crystal	method	cell volume [Å³]	number of atoms in the cell	volume per atom [Å³]
B3 aluminum arsenide	DFT (LDA)	178.6	8	22.32